r2SCAN meta-GGA gives Na1 Ni1 O8 Tc2 [C2/m, no. 12] a TC of 142 K, a magnetic transition temperature from mean-field theory (MFT) of 248 K, a Weiss constant θ of 248 K and a bandwidth of the spin-wave dispersion of 223 meV.